Computed values

| compound | space group | system | method | result | experiment |
|---|---|---|---|---|---|
| Mg3VIr4 | P4/mmm | - | r2SCAN | E_above_hull 74 meV per atom; crystal binding energy relative to isolated atoms 5.22 eV atom⁻¹; density of states at the Fermi level 0.54 per eV per atom; γ<sub>bare</sub> 10.24 mJ/(mol K²); density 12.83 g cm⁻³; DFT+SOC formation energy -0.411 eV atom⁻¹ | - |
| monoclinic LaN<sub>6</sub>Th<sub>5</sub> | C2/m | - | r2SCAN | E_above_hull 4 meV per atom; crystal binding energy relative to isolated atoms 6.91 eV atom⁻¹; density of states at the Fermi level 0.42 per eV per atom; γ<sub>bare</sub> 12.0 mJ/(mol K²); density 10.96 g cm⁻³; DFT+SOC formation energy -1.711 eV atom⁻¹ | - |
| rhombohedral As<sub>4</sub>Se<sub>3</sub> | R-3m | - | r2SCAN+rVV10 | E_above_hull 34 meV per atom; crystal binding energy relative to isolated atoms 2.97 eV atom⁻¹; density of states at the Fermi level 0.015 per eV per atom; γ<sub>bare</sub> 0.28 mJ/(mol K²); density 5.55 g cm⁻³ | - |
| CsCl-type AlRu | - | - | PET-OMAD-S (machine-learned potential) | α<sub>V</sub>/3 (300 K) 8.260 ×10⁻⁶ K⁻¹; mean Gruneisen parameter ⟨γ⟩ (300 K) 1.810; Cp (300 K) 44.98 J/(mol K); S at 298.15 K 51.16 J/(mol K) | - |
| Mn2MoN | R3m | - | PBEsol+DMFT | electronic specific heat coefficient 24.244 mJ/(mol K²) | - |
| orthorhombic N<sub>4</sub>Ti<sub>2</sub>WZr | Pmm2 | - | PBEsol+DMFT | electronic specific heat coefficient 9.704 mJ/(mol K²) | - |
| Y3Pd2Ag | Cmmm | - | r2SCAN | E_above_hull 30 meV per atom; crystal binding energy relative to isolated atoms 4.60 eV atom⁻¹; density of states at the Fermi level 0.67 per eV per atom; γ<sub>bare</sub> 9.48 mJ/(mol K²); density 7.33 g cm⁻³ | - |
| rhombohedral LiO<sub>6</sub>RuSb<sub>2</sub> | R3 | - | PBEsol+DMFT | electronic specific heat coefficient 24.09 mJ/(mol K²) | - |
| tetragonal Ni<sub>2</sub>Si<sub>2</sub>Zr | I4/mmm | - | PBEsol+DMFT | electronic specific heat coefficient 6.355 mJ/(mol K²) | - |
| monoclinic ordered Hf<sub>2.5</sub>Zr<sub>0.5</sub>C<sub>2</sub> | C2/m | - | PBEsol, harmonic | upper bound over lower bound of the lowest phononic bandgap from DFT-PBEsol (taken as 1 without a gap) 1.83; E<sub>ZPE</sub> from PBEsol phonons 58.4 meV per atom; vibrational entropy at 298 K (PBEsol) 118.5 J/(mol K) | - |
| Y6ON5 | C2/m | - | r2SCAN | E_above_hull 0.0 meV per atom; crystal binding energy relative to isolated atoms 6.50 eV atom⁻¹; density of states at the Fermi level 0.13 per eV per atom; γ<sub>bare</sub> 3.6 mJ/(mol K²); density 5.92 g cm⁻³ | - |
| tetragonal CaMnNiP₂ (calcium manganese nickel phosphide) | #119 | - | PBEsol+DMFT | electronic specific heat coefficient 15.705 mJ/(mol K²) | - |
| monoclinic IrO<sub>5</sub>Y<sub>2</sub> | C2/m | - | PET-OMat, harmonic, at constant volume, on a structure that the potential relaxed and DFT didn't | harmonic phonon heat capacity at 298 K calculated with a machine-learned potential 158.4 J/(mol K) | - |
| AlCV<sub>2</sub> MAX phase | P6<sub>3</sub>/mmc | +3% uniaxial strain parallel to [1-100] | PBEsol+DMFT | electronic specific heat coefficient 6.740 mJ/(mol K²) | unstrained AlCV2 (MAX phase, P63/mmc): Sommerfeld coefficient = 9.08 mJ/(mol K²) (low-temperature heat capacity) |
| tetragonal SScTi | P4/nmm | - | r2SCAN | E_above_hull 57 meV per atom; crystal binding energy relative to isolated atoms 5.25 eV atom⁻¹; density of states at the Fermi level 0.22 per eV per atom; γ<sub>bare</sub> 1.53 mJ/(mol K²); density 3.80 g cm⁻³ | - |
| MnCuAu5 | P4/mmm | - | r2SCAN | E_above_hull 45 meV per atom; crystal binding energy relative to isolated atoms 3.58 eV atom⁻¹; density of states at the Fermi level 0.23 per eV per atom; γ<sub>bare</sub> 3.85 mJ/(mol K²); density 15.29 g cm⁻³; DFT+SOC formation energy -0.124 eV atom⁻¹ | - |
| orthorhombic I<sub>5</sub>PoRa<sub>4</sub> | Immm | - | r2SCAN+rVV10 | E_above_hull 89 meV per atom; crystal binding energy relative to isolated atoms 3.45 eV atom⁻¹; density of states at the Fermi level 0.35 per eV per atom; γ<sub>bare</sub> 8.2 mJ/(mol K²); density 5.65 g cm⁻³; DFT+SOC formation energy -1.778 eV atom⁻¹ | - |
| tetragonal FeGe<sub>3</sub>Ta<sub>4</sub> | I4/mcm | - | r2SCAN | E_above_hull 41 meV per atom; crystal binding energy relative to isolated atoms 6.33 eV atom⁻¹; density of states at the Fermi level 0.42 per eV per atom; γ<sub>bare</sub> 7.84 mJ/(mol K²); density 13.18 g cm⁻³; DFT+SOC formation energy -0.321 eV atom⁻¹ | - |
| HfNbPtS6 | P3m1 | - | PBEsol+DMFT | electronic specific heat coefficient 7.434 mJ/(mol K²) | - |
| LuY2Co9 | R-3m | - | PBEsol+DMFT | electronic specific heat coefficient 93.67 mJ/(mol K²) | - |
| SrIn6Ga2 | P4/mmm | - | r2SCAN | crystal binding energy relative to isolated atoms 2.62 eV atom⁻¹; density of states at the Fermi level 0.43 per eV per atom; γ<sub>bare</sub> 9.18 mJ/(mol K²); density 6.61 g cm⁻³ | - |
| RuRh2Ga4 | I4/mmm | - | r2SCAN | E_above_hull 54 meV per atom; crystal binding energy relative to isolated atoms 4.63 eV atom⁻¹; density of states at the Fermi level 0.51 per eV per atom; γ<sub>bare</sub> 8.40 mJ/(mol K²); density 9.33 g cm⁻³ | - |
| Mg2SnGeO6 | R3 | - | r2SCAN | α<sub>V</sub>/3 (300 K) 7.177 ×10⁻⁶ K⁻¹; mean Gruneisen parameter ⟨γ⟩ (300 K) 1.275; Cp (300 K) 182.0 J/(mol K); S at 298.15 K 147.9 J/(mol K) | - |
| orthorhombic AsAu<sub>5</sub>Ba<sub>6</sub> | Immm | - | r2SCAN | E_above_hull 43 meV per atom; crystal binding energy relative to isolated atoms 3.55 eV atom⁻¹; density of states at the Fermi level 0.71 per eV per atom; γ<sub>bare</sub> 20.2 mJ/(mol K²); density 8.18 g cm⁻³; DFT+SOC formation energy -0.855 eV atom⁻¹ | - |
| tetragonal Al<sub>3</sub>InIr<sub>4</sub>Rh<sub>4</sub>Zn<sub>4</sub> | P-42m | - | PBEsol+DMFT | electronic specific heat coefficient 10.90 mJ/(mol K²) | - |
| cubic NbO | Pm-3m | +1% uniaxial strain parallel to [111] | PBEsol+DMFT | electronic specific heat coefficient 2.576 mJ/(mol K²) | unstrained NbO (ordered defect NaCl, Pm-3m): Sommerfeld coefficient = 2.48 mJ/(mol K²) |
| tetragonal GeO<sub>2</sub> | I4<sub>1</sub>/amd | - | PET-OMAD-S (machine-learned potential) | lowest optical-branch frequency at the BZ center (negative for an imaginary mode) 191.8 cm-1; α<sub>V</sub>/3 (300 K) 4.975 ×10⁻⁶ K⁻¹; mean Gruneisen parameter ⟨γ⟩ (300 K) 0.937; Cp (300 K) 53.25 J/(mol K); S at 298.15 K 47.58 J/(mol K) | GeO2 (amorphous): linear thermal expansion coefficient = 6 10⁻⁶/K; GeO2 (hexagonal, P3121): heat capacity = 52.1 J/(mol K); GeO2 (phase not stated): standard entropy = 39.7 J/(mol K) (298 K); GeO2 (rutile, P42/mnm): Grüneisen parameter = 1.166 (293 K, thermal, from Hill average bulk modulus, ultrasonic pulse) |
| body-centered cubic V | - | (111) plane strained biaxially by -1% | PBEsol+DMFT | electronic specific heat coefficient 5.556 mJ/(mol K²) | unstrained V (Im-3m): Sommerfeld coefficient = 9.26 mJ/(mol K²) (low-temperature calorimetry) |
| hexagonal La<sub>2</sub>Sc | P-62m | - | r2SCAN | E_above_hull 72 meV per atom; crystal binding energy relative to isolated atoms 3.89 eV atom⁻¹; density of states at the Fermi level 1.47 per eV per atom; γ<sub>bare</sub> 10.41 mJ/(mol K²); density 5.41 g cm⁻³ | - |
| tetragonal Ge<sub>10</sub>Os<sub>4</sub>Y<sub>5</sub> | P4/mbm | - | r2SCAN | E_above_hull 7 meV per atom; crystal binding energy relative to isolated atoms 5.43 eV atom⁻¹; density of states at the Fermi level 0.53 per eV per atom; γ<sub>bare</sub> 23.8 mJ/(mol K²); density 8.75 g cm⁻³; DFT+SOC formation energy -0.594 eV atom⁻¹ | - |
| stannite Cu<sub>2</sub>MnSe<sub>4</sub>Sn | I-42m | - | r2SCAN | C<sub>v</sub>(50 K) 76.0 J/(mol K); C<sub>v</sub>(100 K) 140.8 J/(mol K); C<sub>v</sub>(200 K) 180.8 J/(mol K); C<sub>v</sub>(298 K) 190.4 J/(mol K); C<sub>v</sub>(600 K) 197.6 J/(mol K); C<sub>v</sub>(1000 K) 198.4 J/(mol K) | - |
| monoclinic Ag<sub>5</sub>Au<sub>4</sub>In | C2/m | - | r2SCAN | E_above_hull 13 meV per atom; crystal binding energy relative to isolated atoms 3.14 eV atom⁻¹; density of states at the Fermi level 0.25 per eV per atom; γ<sub>bare</sub> 5.8 mJ/(mol K²); density 13.48 g cm⁻³; DFT+SOC formation energy -0.095 eV atom⁻¹ | - |